Simulation summary

| Formula | Symmetry | Theory | Slope of the HSE06 band gap with pressure [meV per GPa] | HSE06 gap's slope with the logarithm of the volume [eV] |
|---|---|---|---|---|
| cubic mercuric fluoride | - | HSE06, on r2SCAN's cells | 2.0 | -0.21 |
| antifluorite Rb2Te | Fm-3m | HSE06, on r2SCAN+rVV10's cells | 145 | -1.95 |
| orthorhombic Ba2OI2 | Ibam | HSE06, on r2SCAN+rVV10's cells | -135 | 3.69 |